1. triclinic NaMg2(SO3)2(OH)·H2O (space group P-1, No. 2): r2SCAN+rVV10 monolayer thickness between outermost atomic centers 7.35 Å, repeat distance per layer in the bulk 6.65 Å, shortest interatomic distance between layers 1.75 Å
2. monoclinic manganese disulfide (space group C2/m, No. 12): r2SCAN+rVV10 monolayer thickness between outermost atomic centers 2.69 Å, lattice strain on going from bulk to free-standing monolayer 0.0 %, repeat distance per layer in the bulk 5.78 Å, shortest interatomic distance between layers 3.64 Å
3. orthorhombic LaScC (space group Pmmn, No. 59): r2SCAN+rVV10 monolayer thickness between outermost atomic centers 5.45 Å, repeat distance per layer in the bulk 8.43 Å, shortest interatomic distance between layers 4.21 Å